DFT results

- AlN2Ta2V (#129): HSE03 unit cell volume (12 atoms) 141.1 Å³
- Br2Hg (#36): PET-MAD-S 1.6+D3(BJ) (machine-learned potential) unit cell volume (Z = 4) 383.8 Å³